{"compound": "cubic Ta3Al2C(100) grown on cubic LiCl(100)", "method": "r²SCAN+rVV10", "remark": "this method failed a lab check: work of separation", "W_sep [J m⁻²]": 0.714}
{"compound": "tetragonal TiAl(110) grown on tetragonal ZrAl3(001)", "method": "r²SCAN+rVV10", "W_sep [J m⁻²]": 3.93, "shortest nearest-neighbour distance across the interface [Å]": 2.73, "ΔΦ (TiAl relative to ZrAl3) [eV]": -0.07}